When an isolated Sn impurity in L12 Cu3Au (space group #221) is calculated with r²SCAN (remark: it replaces Au), the ΔH_soln (at solute saturation) is 0.57 eV and the volume change is 4.2 Å³ per solute atom.